First-principles data

Sr2Ca5Ag2 in Cmce, no. 64 by DFT (r2SCAN) => Sr magnetic moment 0.08 μB
RbMnH3 in P6_3/mmc, no. 194 by DFT (r2SCAN) => rubidium electric field gradient (Vzz) 2.71 ×10²¹ V/m², η of the EFG at Rb 0.01, magnitude of CQ(Rb) 8.76 MHz, frequency of the uppermost Rb NQR line 4.38 MHz, manganese electric field gradient (Vzz) -3.63 ×10²¹ V/m², η of the EFG at Mn 0.01
Zn(0001)–β-gallia-type Al2O3(100) interface by r²SCAN+rVV10 => separation between the metal and substrate slabs 3.10 Å
Sc2Ir5SiB2 in P4/mbm by HSE06+SOC => Seebeck coefficient at zero doping and 300 K with 1/τ(E) ∝ DOS(E) -19 μV/K, Seebeck coefficient at zero doping and 600 K with 1/τ(E) ∝ DOS(E) -35 μV/K, Seebeck coefficient at zero doping and 900 K with 1/τ(E) ∝ DOS(E) -47 μV/K
CuAg2O in C2/m by HSEsol => calculated bandgap 0.00 eV
RhSe6Cl3 in R-3c, no. 167 by r²SCAN+rVV10 shifted to the HSE06 gap => ordinary-ray index of refraction at a wavelength of 589 nm 3.42, index of refraction along c at a wavelength of 589 nm 3.68
CaAg4 in I4/m, no. 87 by DFT (r2SCAN) => optical dielectric constant (real part, 633 nm) -15, imaginary part of the dielectric function at 633 nm 12
Rb3Sr2CaCl9 in P-3m1, no. 164 by r²SCAN+rVV10 => strontium electric field gradient (Vzz) -0.32 ×10²¹ V/m², η of the EFG at Sr 0.00, magnitude of CQ(Sr) 2.39 MHz, frequency of the uppermost Sr NQR line 0.398 MHz, calcium electric field gradient (Vzz) 0.153 ×10²¹ V/m², η of the EFG at Ca 0.00
ordered Sc0.4In0.2Ga0.4N in C2/m, no. 12 by hybrid DFT (HSE06) => enthalpy of formation -0.76 eV per atom
LaPd6Sn in P4/mmm, no. 123 by DFT (r2SCAN) => imaginary dielectric function ε2 (interband only) at 0.5 eV 16, imaginary dielectric function ε2 (interband only) at 0.75 eV 13, imaginary dielectric function ε2 (interband only) at 1 eV 24, imaginary dielectric function ε2 (interband only) at 1.25 eV 33, imaginary dielectric function ε2 (interband only) at 1.5 eV 37, imaginary dielectric function ε2 (interband only) at 2 eV 23
Ca2Cu3Zn2 in C2/m by DFT (r2SCAN) => density of states at the Fermi level 0.43 per eV per atom
Pd3In in Pm-3m, +2% uniaxial strain along [001] by DFT (PBEsol) => lowest optical-branch frequency at the BZ center (negative for an imaginary mode) 118.8 1/cm